DFT results

Within HSE06, LiO (P42/mnm) is found to have a unit cell volume (8 atoms) of 77.62 Å³.
Within PBEsol, CuAu-ordered Ga$_{2}$AsSb is found to have a cell volume (4 atoms) of 102.3 Å³.
Na$_{2}$PbI$_{4}$ (Imma) was studied in PET-OMat-S (machine-learned potential), where its unit cell volume equals 1114 Å³, its number of atoms in the cell equals 28 and its volume per atom equals 39.79 Å³.
Within SevenNet-0 (machine-learned potential), Sr$_{2}$SiAl$_{7}$ (P$\bar{4}$m2) is found to have a volume of the conventional unit cell (10 atoms) of 219.9 Å³.
Within r²SCAN+rVV10, InSiS (R$\bar{3}$m) is found to have a unit cell volume (hexagonal axes) of 438.3 Å³ and a number of formula units Z of 6.
double perovskite Cs$_{2}$NaFeCl$_{6}$ (Fm$\bar{3}$m) was studied in vdW-DF2, where its volume of the unit cell (Z = 4) equals 1174 Å³ and its volume per atom equals 29.35 Å³.
GePtO$_{4}$ (P2/m) was studied in MACE-MPA-0 (machine-learned potential) (remark: doubtful), where its conventional cell volume (6 atoms) equals 64.03 Å³.
Within rVV10, At$_{2}$Cl (C2) is found to have a cell volume of 476.9 Å³ and a number of formula units Z of 4.
Within LDA, CsCl-type CsBr (Pm$\bar{3}$m) is found to have a unit cell volume (Z = 1) of 70.41 Å³ and a volume per atom of 35.20 Å³.
Within LDA, AuCuBr$_{6}$ (R$\bar{3}$) is found to have a unit cell volume (hexagonal axes) of 587.2 Å³ and a number of formula units Z of 3.
BiCrO5Si (C2/c) was studied in PBEsol, where its unit cell volume (Z = 4) equals 371.5 Å³ and its volume per atom equals 11.61 Å³.
Within r2SCAN, Na$_{2}$PtCuAl$_{4}$Ge$_{2}$ (P4/nmm) is found to have a unit cell volume of 361.6 Å³ and a number of formula units Z of 2.